DFT results

r²SCAN+U+rVV10 run on FeCa4O5 (R-3m, no. 166) finished: E_hull (compound itself excluded from the hull) = 29 meV per atom